First-principles data

La2O6PbZr (R-3); PBEsol; unit cell volume (hexagonal axes): 483.6 Å³; number of formula units Z: 3
Br2Sn (P6_3/m); PET-OMAD-S (machine-learned potential); unit cell volume: 551.3 Å³; number of atoms in the cell: 18